Calculated properties

As$_{2}$TeSe$_{2}$ (space group #12), T/K = 300 by r²SCAN+rVV10 => median speed of heat-carrying phonons along the lowest-κ direction 1.1 km s⁻¹, median τ$_{ph}$ (heat carriers, lowest-κ direction) 19 ps
calcium indium aluminum selenide Ca$_{2}$InAlSe$_{5}$ (space group #36), T/K = 300 by r²SCAN+rVV10 => median speed of heat-carrying phonons along the lowest-κ direction 1.3 km s⁻¹, median τ$_{ph}$ (heat carriers, lowest-κ direction) 6.7 ps
Ge3SiO8 (space group P3221), at 300 K by r²SCAN => median speed of heat-carrying phonons along the lowest-κ direction 1.9 km s⁻¹, median τ$_{ph}$ (heat carriers, lowest-κ direction) 20 ps
ScSbO$_{4}$ (space group #65), T/K = 600 by r²SCAN => median group speed of heat-carrying modes in the direction of best heat conduction 3.8 km s⁻¹, median lifetime of the phonons responsible for heat conduction along the easiest heat-flow direction 3.9 ps